Simulation summary

1. Ga<sub>4</sub>Hf<sub>2</sub>Mg<sub>2</sub>Sc<sub>5</sub>B<sub>16</sub> [P-6m2, No. 187]: r²SCAN net magnetic moment 0.00 μB per atom
2. Pb2Zn3(PO4)2(TeO3)2 [P21/c]: r²SCAN shifted to the HSE06 gap refractive index at long wavelengths 1.95, electronic permittivity 3.79, refractive index at 589 nm 1.99, birefringence at long wavelengths 0.079, birefringence at 589 nm 0.088, Abbe number 32
3. CaSrSi<sub>2</sub> [Amm2, No. 38]: r²SCAN quadrupole coupling size (Ca) 1.01 MHz, highest NQR line (Ca) 0.206 MHz
4. TcPuB<sub>4</sub> [Pbam, No. 55]: r²SCAN formation energy -0.61 eV per atom
5. BaRuOF4 [Pbcm]: r²SCAN mean electron effective mass 41.00 electron masses
6. HoOH [F-43m, No. 216]: MACE-MPA-0 (machine-learned potential) formation energy -2.44 eV per atom
7. Sc4AuGeO [Cmcm]: r²SCAN permittivity at 633 nm (ε1) 1.6, permittivity at 633 nm (ε2) 16
8. LuLaCs<sub>2</sub>S<sub>4</sub> [P-3m1, No. 164], point defect V<sub>La</sub><sup>×</sup>, periodic cell with 32 atoms: r²SCAN net spin moment of the cell 3 μB, largest spin moment on one atom 0.441 μB
9. orthorhombic ZrSrO<sub>3</sub> [Pnma, No. 62], conduction-band electrons: r²SCAN+SOC highest power factor over relaxation time (300 K) 14 ×10¹⁰ W/(m K² s), highest power factor over relaxation time (600 K) 45 ×10¹⁰ W/(m K² s), highest power factor over relaxation time (900 K) 78 ×10¹⁰ W/(m K² s)
10. ZrPtZn3 [P21/m]: r²SCAN (remark: metallic, and in good metals electrons carry most of the heat) bulk over shear modulus 2.53, longitudinal sound speed 4.48 km/s, transverse sound speed 2.28 km/s, mean sound speed 2.55 km/s, Debye temperature 303 K, minimum lattice thermal conductivity 0.80 W/(m K)
11. Rh<sub>4</sub>Ni<sub>3</sub>SrO<sub>12</sub> [Im-3, No. 204]: r²SCAN+U volume 10.4 Å³ per atom
12. SnC<sub>5</sub>Si<sub>2</sub> [Amm2, No. 38]: r²SCAN (remark: without LO-TO splitting) highest zone-center phonon frequency 1180 cm⁻¹